Q: What does r2SCAN+U give for FePtSnO6 [P42nm]?
A: The states at Fermi level with spin-orbit coupling is 0.24 per eV per atom.

Task: estimate the r2SCAN+rVV10 with HSE06 band edges result for MoSe2(0001) (P63/mmc) deposited on AlF3(10-11) (R-3c).
Answer: valence offset (film less substrate) 8.42 eV and conduction offset (film less substrate) -0.92 eV